cubic Pd3H4 (Pm-3m)
functional: r2SCAN
cell volume V (Z = 1): 61.18 Å³

tetragonal Si5GeN8 (I-4)
functional: LDA
cell volume V: 270.1 Å³
number of formula units Z: 2

orthorhombic BeMg3TeS3 (Amm2)
functional: BEEF-vdW
cell volume V: 371.9 Å³
number of formula units Z: 2

tetragonal Y2NiIn (P4/mmm)
functional: MACE-MPA-0 (machine-learned potential)
cell volume V: 92.30 Å³
number of atoms in the cell: 4